Computed values

| Crystal | Symmetry | Method | Remark | Energy of formation [eV per atom] |
|---|---|---|---|---|
| monoclinic yttrium cyanamide (Y2(CN2)3) | C2/m | DFT-r2SCAN | - | -0.94 |
| trigonal Nb2W4C3Si3 | P3m1 | DFT (LDA) | - | -0.18 |
| tetragonal Cu4BaAsS2 | P4/mmm | DFT-r2SCAN | - | -0.67 |
| Ca2RhAlO6 | C2/m | DFT-PBEsol | doubtful | -2.32 |
| Sn2P2Se6 | P21/c | DFT-PBE | - | -0.26 |
| monoclinic Sn4Ag2La3 | C2/m | DFT-r2SCAN | - | -0.71 |
| hexagonal AuNiSr2As2 | P-6m2 | DFT-r2SCAN | - | -0.92 |
| Rh2Sb | Fm-3m | AM05 | doubtful: it includes the strain energy of another functional's geometry | -0.27 |